Simulation summary

Task: estimate the r2SCAN+rVV10 result for SnPbRbBr5 [C2/c, no. 15].
Answer: per-atom electron population of the occupied Rb(4p) states 6.0, barycentre of the filled part of the Rb 4p band referenced to the valence band edge Ev -9.85 eV, per-atom electron population of the occupied Pb(6s) states 2.0, barycentre of the filled part of the Pb 6s band referenced to the valence band edge Ev -6.86 eV, per-atom electron population of the occupied Pb(6p) states 1.4 and per-atom electron population of the occupied Sn(5s) states 1.9

Task: estimate the DFT (r2SCAN) result for CuPt2Ni2 [Immm, no. 71].
Answer: N(EF) including spin-orbit coupling 0.79 per eV per atom and cohesion energy calculated with SO coupling 4.70 eV per atom

Task: estimate the r2SCAN+U result for pyroxene MnNaGe2O6.
Answer: magnetization M 0.40 μB/atom

Q: What does DFT (r2SCAN) give for InZnNi14 [Amm2, no. 38]?
A: The magnetization M is 0.54 μB/atom.

Q: What does r2SCAN + SOC give for hole carriers in AuBaP [P63/mmc, no. 194] (remark: The undoped crystal's own electrons and holes change the coefficient by 10 μV/K or more up to 10²⁰ per cm³ at 300 K, up to 10²⁰ at 600 K and up to 10²⁰ at 900 K, and the second set's often at heavier doping and lower temperature too. Those values, of which some even have their sign reversed, hang on the overlap, and on giving electrons and holes the same relaxation time. r2SCAN can close a real gap)?
A: The thermoelectric power at 300 K and a carrier density of 1e+18 cm⁻³ is -28 μV/K, the thermoelectric power at 300 K and a carrier density of 1e+19 cm⁻³ is -26 μV/K, the thermoelectric power at 300 K and a carrier density of 1e+20 cm⁻³ is -13 μV/K and the thermoelectric power at 300 K and a carrier density of 1e+21 cm⁻³ is 24 μV/K.

Task: estimate the DFT (r2SCAN) result for CrTi3(PO4)6 [R3].
Answer: principal EFG component Vzz at the Cr site 0.37 ×10²¹ V/m², asymmetry parameter η of the Cr EFG tensor 0.00, Cr quadrupolar coupling magnitude 1.33 MHz and maximum chromium nuclear quadrupole resonance (NQR) frequency 0.667 MHz

Task: estimate the DFT (r2SCAN) result for Ca2Mn3CuGe4 [P-4m2].
Answer: (ρλ)_max (worst transport axis) 104 ×10⁻¹⁶ Ω m² and current spin polarization 73 %

Q: What does HSE06 + SOC give for hole carriers in ScBiTe3 [R3m, no. 160]?
A: The (PF/τ)_max (300 K) is 4.9 ×10¹⁰ W/(m K² s), the (PF/τ)_max (600 K) is 15 ×10¹⁰ W/(m K² s) and the (PF/τ)_max (900 K) is 27 ×10¹⁰ W/(m K² s).

Task: estimate the DFT-PBEsol result for Ag2PtHf [I4/mmm, no. 139] (in the unit cell of HfPtPd2).
Answer: room-temperature resistivity 17.0 μΩ-cm

Task: estimate the r2SCAN+rVV10 result for C6H7BrO4 [P21].
Answer: average atomic basin volume of carbon from Bader analysis 6.8 Å^3, average atomic basin volume of hydrogen from Bader analysis 6.3 Å^3, average atomic basin volume of oxygen from Bader analysis 15.2 Å^3 and average atomic basin volume of bromine from Bader analysis 35.9 Å^3

Q: What does DFT (r2SCAN) give for Ce3O3S2 [Pnma]?
A: The magnetization M is 0.25 μB/atom.

Q: What does r2SCAN+rVV10 give for amorphous C63Si37 at 2.116 g/cm³ (remark: a learned potential made the glass)?
A: The Young's modulus (Y) is 153 GPa, the mean coordination is 3.44, the average bond distance is 1.823 Å, the formation energy per atom (E_form) is 0.497 eV per atom and the hydrostatic stress (compression positive) is -3.6 GPa.

Task: estimate the r2SCAN+rVV10 result for HgBa2Sb2 [Cmc21, no. 36].
Answer: B/G ratio 1.92, longitudinal sound velocity vL 2.96 km s⁻¹, transverse speed of sound 1.64 km s⁻¹, Debye velocity 1.83 km s⁻¹, Debye temperature 163 K and κL,min 0.31 W m⁻¹ K⁻¹

Task: estimate the SevenNet-0 (machine-learned potential) result for Ge4S2SeTe [P4/mmm].
Answer: mean atomic volume 22.9 Å3/atom

Task: estimate the DFT (r2SCAN) result for Zr4YO9 [P1, no. 1].
Answer: modulus of elasticity in shear 77.2 GPa, Young's modulus (Y) 204 GPa, Poisson ratio (ν) 0.32, calculated density 5.77 g/cc, bulk modulus of elasticity 188 GPa and universal elastic anisotropy index 0.92

Task: estimate the DFT (r2SCAN) result for G-phase Al16Co7Ti6(100) surface (terminated by 4 Al, with Ti4Co3 beneath).
Answer: E_vac − EF 3.96 eV

Task: estimate the r2SCAN+rVV10 with HSE06 band edges result for trigonal HfS2(0001) with a tetragonal NiF2(100) overlayer.
Answer: valence band lineup (film measured from the substrate) -2.04 eV and conduction band lineup (film measured from the substrate) 2.10 eV

Q: What does r2SCAN+U give for FeCu3O6 [Cmmm, no. 65]?
A: The E_hull is 154 meV atom⁻¹ and the calculated density is 5.76 g/cc.

Task: estimate the r2SCAN+rVV10 result for C14H10N4O6 [P21/c].
Answer: average net Bader charge per C atom 0.25 e, average net Bader charge per H atom 0.20 e, average net Bader charge per O atom -0.74 e and average net Bader charge per N atom -0.26 e

Q: What does DFT (r2SCAN) give for monoclinic LaPO4?
A: The average net Bader charge per La atom is 2.32 e, the average net Bader charge per P atom is 3.87 e and the average net Bader charge per O atom is -1.55 e.

Q: What does DFT (r2SCAN) give for GaCu2YGe [P4/nmm, no. 129]?
A: The per-atom electron population of the occupied Y(4d) states is 2.2, the Y 4d-band center vs. EF (occupied states) is -2.52 eV, the per-atom electron population of the occupied Cu(3d) states is 9.7, the Cu 3d-band center vs. EF (occupied states) is -3.55 eV, the per-atom electron population of the occupied Ga(4s) states is 1.1 and the Ga 4s-band center vs. EF (occupied states) is -6.75 eV.

Task: estimate the PET-OMat-S (machine-learned potential) result for ScRuSn5 [P4/mmm].
Answer: modulus of rigidity (Hill average) 9.38 GPa, Hill-averaged Young's modulus 26.93 GPa, elastic stiffness c11 91.64 GPa, elastic stiffness c12 73.25 GPa, elastic stiffness c13 63.75 GPa and elastic stiffness c33 67.66 GPa

Task: estimate the r2SCAN+rVV10 result for CuCsTe [C2/m, no. 12].
Answer: electron mass parallel to the b-axis 0.35 m₀, electron effective mass at 21° from the normal to the ab plane 0.41 m₀ and electron effective mass along [10−1] 0.82 m₀

Q: What does r2SCAN+rVV10 with HSE06 band edges give for As vacancy in SbAs3Te6 [P21/m] (site 2e at 0.58 0.25 0.63)?
A: The charge-state transition level (+1/-3) referenced to the VBM is 0.29 eV and the charge-state transition level (+1/-3) under the CBM is 0.37 eV.